First-principles data

We ran r2SCAN+rVV10 on monoclinic Mn2Au3Sb3 (space group C2/m, monoclinic) and found that its volume of the conventional unit cell (Z = 4) is 685.4 Å³ and its volume per atom is 21.42 Å³. When rhombohedral Ga3Sb2P5 (space group R3m, rhombohedral) is calculated with DFT-PBE, the volume of the conventional unit cell (hexagonal axes, 30 atoms) is 670.5 Å³ and the volume per atom is 22.35 Å³. When Mn2Co3 (space group R-3m) is calculated with DFT (r2SCAN), the volume of the conventional unit cell (hexagonal axes, Z = 3) is 179.2 Å³. When cubic ScAg4In (space group F-43m, cubic) is calculated with DFT (r2SCAN), the volume of the conventional unit cell is 459.8 Å³ and the number of atoms in the cell is 24. We ran MACE-MPA-0 (machine-learned potential) on tetragonal Cr8Ru (space group I4/mmm, tetragonal) and found that its volume of the conventional unit cell (18 atoms) is 216.8 Å³ and its volume per atom is 12.05 Å³. When rhombohedral ZrAgZn17 (space group R3m, rhombohedral) is calculated with DFT (r2SCAN), the volume of the conventional unit cell (hexagonal axes, 57 atoms) is 853.9 Å³ and the volume per atom is 14.98 Å³. When Hf3TiN4 (space group Cmmm) is calculated with DFT (LDA), the volume of the conventional unit cell is 170.8 Å³ and the number of atoms in the cell is 16. When tetragonal LuZnGa3 (space group I4mm, tetragonal) is calculated with DFT (r2SCAN), the volume of the conventional unit cell (Z = 2) is 179.6 Å³. When Sr6Pt2Au (space group P-31m) is calculated with DFT-PBEsol, the volume of the conventional unit cell (Z = 1) is 335.8 Å³. We ran DFT (r2SCAN) on gamma-titanium aluminide and found that its volume of the conventional unit cell (2 atoms) is 32.10 Å³. When orthorhombic Sn2SiGeO8 (space group Pmmn, orthorhombic) is calculated with DFT-PBEsol, the volume of the conventional unit cell is 249.6 Å³ and the number of formula units Z is 2. When monoclinic LaGdH2I4 (space group C2/m, monoclinic) is calculated with rVV10, the volume of the conventional unit cell (32 atoms) is 921.2 Å³ and the volume per atom is 28.79 Å³.